Simulation summary

1. LaAg4Si2 (Cmmm): DFT-r2SCAN modulus of rigidity 41.7 GPa, elastic modulus (E) 109 GPa, Poisson ratio 0.31, mass density 7.78 g/cm^3, bulk modulus 96.9 GPa, Ranganathan–Ostoja-Starzewski anisotropy index 0.63
2. Sc2Te2S2O13 (P-1): DFT-r2SCAN modulus of rigidity 33.9 GPa, elastic modulus (E) 79.7 GPa, Poisson ratio 0.18, mass density 4.01 g/cm^3, bulk modulus 39.2 GPa, Ranganathan–Ostoja-Starzewski anisotropy index 0.98
3. Zr2N2Te (P63/mmc): DFT-r2SCAN modulus of rigidity 66.0 GPa, elastic modulus (E) 171 GPa, Poisson ratio 0.30, mass density 6.70 g/cm^3, bulk modulus 140 GPa, Ranganathan–Ostoja-Starzewski anisotropy index 0.12
4. FeTe2O5 (Pna21): r2SCAN+U modulus of rigidity 29.7 GPa, elastic modulus (E) 77.3 GPa, Poisson ratio 0.30, mass density 5.40 g/cm^3, bulk modulus 64.0 GPa, Ranganathan–Ostoja-Starzewski anisotropy index 0.39
5. ordered Ga0.5Al0.5Sb (P-4m2): DFT-r2SCAN modulus of rigidity 33 GPa, elastic modulus (E) 83 GPa
6. ScNiAgF6 (P-31c): r2SCAN+U modulus of rigidity 15.9 GPa, elastic modulus (E) 43.4 GPa, Poisson ratio 0.36, mass density 4.24 g/cm^3, bulk modulus 44.1 GPa, Ranganathan–Ostoja-Starzewski anisotropy index 1.3
7. MoLu2O6 (C2/c): DFT-r2SCAN modulus of rigidity 58 GPa, elastic modulus (E) 152 GPa
8. C12H25Cl3CuN4 (R3): r2SCAN+rVV10 modulus of rigidity 9.9 GPa, elastic modulus (E) 25.7 GPa, Poisson ratio 0.29, mass density 1.72 g/cm^3, bulk modulus 19.2 GPa, Ranganathan–Ostoja-Starzewski anisotropy index 2.8
9. Ga3IrBa (Pm-3m): DFT-r2SCAN modulus of rigidity 44.5 GPa, elastic modulus (E) 114 GPa, Poisson ratio 0.28, mass density 7.85 g/cm^3, bulk modulus 85.3 GPa, Ranganathan–Ostoja-Starzewski anisotropy index 2.0
10. In4CdSb4S (Cm): r2SCAN+rVV10 modulus of rigidity 21 GPa, elastic modulus (E) 55 GPa
11. Sn3AlPt12 (P4/mmm): DFT-r2SCAN modulus of rigidity 74.1 GPa, elastic modulus (E) 201 GPa, Poisson ratio 0.35, mass density 17.8 g/cm^3, bulk modulus 227 GPa, Ranganathan–Ostoja-Starzewski anisotropy index 0.12
12. BiTl2RbSe3 (P213): r2SCAN+rVV10 modulus of rigidity 9 GPa, elastic modulus (E) 23 GPa